Simulation summary

ordered CuInTe₀.₅S₁.₅ (C2) was studied in DFT-r2SCAN, where its phonon contribution to the entropy (T = 50 K) equals 21.6 J/(mol K), its phonon contribution to the entropy (T = 100 K) equals 55.2 J/(mol K), its phonon contribution to the entropy (T = 200 K) equals 108.0 J/(mol K), its phonon contribution to the entropy (T = 298 K) equals 143.6 J/(mol K), its phonon contribution to the entropy (T = 600 K) equals 211.2 J/(mol K) and its phonon contribution to the entropy (T = 1000 K) equals 261.6 J/(mol K).